Simulation summary

* SrTa2H7 (Fd-3m): r2SCAN meta-GGA enthalpy of formation -0.35 eV per atom